| Crystal | Symmetry | Theory | Average volume per atom [A^3/atom] |
|---|---|---|---|
| KTlO2 | #166 | DFT-PBEsol | 16 |